Calculations on orthorhombic yttrium oxynitrate (Pcca, no. 54) with r2SCAN+rVV10 yield a Δa/a0 in percent at a ΔV/V0 of 1% of 0.14, a Δb/b (%) per 1% ΔV/V of 0.71 and a percent change in lattice parameter c per 1% change in volume of 0.15. With r2SCAN+rVV10, we obtain for hexagonal NaSrAs (P-62m, no. 189) a Δa/a0 in percent at a ΔV/V0 of 1% of 0.36 and a percent change in lattice parameter c per 1% change in volume of 0.28. Calculations on hexagonal Gd3ZnAlS7 (P63, no. 173) with DFT-r2SCAN yield a Δa/a0 in percent at a ΔV/V0 of 1% of 0.31 and a percent change in lattice parameter c per 1% change in volume of 0.38. Calculations on monoclinic barium bismuthate (C2/m, no. 12) with DFT-r2SCAN yield a Δa/a0 in percent at a ΔV/V0 of 1% of 0.33, a Δb/b (%) per 1% ΔV/V of 0.37 and a percent change in lattice parameter c per 1% change in volume of 0.27. With r2SCAN+rVV10, we obtain for InAlSb2 (R3m) a Δa/a0 in percent at a ΔV/V0 of 1% of 0.34 and a percent change in lattice parameter c per 1% change in volume of 0.32. With DFT-r2SCAN, we obtain for rhombohedral perovskite BiAlO3 a Δa/a0 in percent at a ΔV/V0 of 1% of 0.27 and a percent change in lattice parameter c per 1% change in volume of 0.46. Calculations on orthorhombic Y2ZrO5 (Pnma, no. 62) with DFT-r2SCAN yield a Δa/a0 in percent at a ΔV/V0 of 1% of 0.36, a Δb/b (%) per 1% ΔV/V of 0.24 and a percent change in lattice parameter c per 1% change in volume of 0.40. With DFT-r2SCAN, we obtain for orthorhombic Ti4GeSi7 (I212121, no. 24) a Δa/a0 in percent at a ΔV/V0 of 1% of 0.41, a Δb/b (%) per 1% ΔV/V of 0.24 and a percent change in lattice parameter c per 1% change in volume of 0.35. Calculations on rhombohedral Sr3Au2 (R-3, no. 148) with DFT-r2SCAN yield a Δa/a0 in percent at a ΔV/V0 of 1% of 0.43 and a percent change in lattice parameter c per 1% change in volume of 0.15. With r2SCAN+U, we obtain for rhombohedral MgWF6 (R-3, no. 148) a Δa/a0 in percent at a ΔV/V0 of 1% of 0.54 and a percent change in lattice parameter c per 1% change in volume of -0.07. With DFT-r2SCAN, we obtain for orthorhombic ZrFe4Si2 (Pnnm, no. 58) a Δa/a0 in percent at a ΔV/V0 of 1% of 0.30, a Δb/b (%) per 1% ΔV/V of 0.39 and a percent change in lattice parameter c per 1% change in volume of 0.31. With DFT-r2SCAN, we obtain for orthorhombic Zn2TaN3 (Cmc21, no. 36) a Δa/a0 in percent at a ΔV/V0 of 1% of 0.39, a Δb/b (%) per 1% ΔV/V of 0.32 and a percent change in lattice parameter c per 1% change in volume of 0.29. Calculations on CsNaGeF6 (Pbcm) with DFT-r2SCAN yield a Δa/a0 in percent at a ΔV/V0 of 1% of 0.13, a Δb/b (%) per 1% ΔV/V of 0.53 and a percent change in lattice parameter c per 1% change in volume of 0.33. Calculations on triclinic Cu2WO4 (P-1, no. 2) with DFT-r2SCAN yield a Δa/a0 in percent at a ΔV/V0 of 1% of 0.06, a Δb/b (%) per 1% ΔV/V of 0.75 and a percent change in lattice parameter c per 1% change in volume of 0.04. With r2SCAN+U, we obtain for rhombohedral cobalt carbonate (R-3c, no. 167) a Δa/a0 in percent at a ΔV/V0 of 1% of 0.21 and a percent change in lattice parameter c per 1% change in volume of 0.58. Calculations on alpha-chromia with r2SCAN+U yield a Δa/a0 in percent at a ΔV/V0 of 1% of 0.34 and a percent change in lattice parameter c per 1% change in volume of 0.33. With DFT-r2SCAN, we obtain for tetragonal Mn7Pd9 (I4/mmm, no. 139) a Δa/a0 in percent at a ΔV/V0 of 1% of 0.39 and a percent change in lattice parameter c per 1% change in volume of 0.21. With DFT-r2SCAN, we obtain for orthorhombic TiNiGe (Pnma, no. 62) a Δa/a0 in percent at a ΔV/V0 of 1% of 0.39, a Δb/b (%) per 1% ΔV/V of 0.33 and a percent change in lattice parameter c per 1% change in volume of 0.28. Calculations on tetragonal Zn4TeSe2S (I-42m, no. 121) with DFT-r2SCAN yield a Δa/a0 in percent at a ΔV/V0 of 1% of 0.34 and a percent change in lattice parameter c per 1% change in volume of 0.32. With r2SCAN+rVV10, we obtain for orthorhombic MgSnAsP (I212121, no. 24) a Δa/a0 in percent at a ΔV/V0 of 1% of 0.36, a Δb/b (%) per 1% ΔV/V of 0.31 and a percent change in lattice parameter c per 1% change in volume of 0.34. With DFT-r2SCAN, we obtain for trigonal palladium metaarsenate (P-31m, no. 162) a Δa/a0 in percent at a ΔV/V0 of 1% of 0.18 and a percent change in lattice parameter c per 1% change in volume of 0.63. With r2SCAN+U, we obtain for Ba3Mn2O8 (R-3m) a Δa/a0 in percent at a ΔV/V0 of 1% of 0.38 and a percent change in lattice parameter c per 1% change in volume of 0.25.